With r2SCAN, we obtain for Pd2TaAl (P4/mmm) an interband ε2 (0.5 eV) of 53, an interband ε2 (0.75 eV) of 37, an interband ε2 (1 eV) of 22, an interband ε2 (1.25 eV) of 19, an interband ε2 (1.5 eV) of 16 and an interband ε2 (2 eV) of 12.